Simulation summary

Sr10Fe5WMo4O30 (space group P-1) | HSE06 | maximum magnitude of the atomic-sphere moment μ(Fe) 3.96 Bohr magnetons | maximum magnitude of the atomic-sphere moment μ(Mo) 0.45 Bohr magnetons | maximum magnitude of the atomic-sphere moment μ(O) 0.13 Bohr magnetons
AgBS2 (space group R3c, No. 161), temperature: 300 K | r2SCAN | ω at 50% κ_ph accumulation 21 cm-1 | ω at 90% κ_ph accumulation 99 cm-1